Calculated properties

crystal  method  O 2p PDOS per atom integrated over occupied states  centroid of the occupied O 2p PDOS (E_VBM = 0) [eV]
CrVO4-type indium phosphate  r2SCAN  5.0  -2.59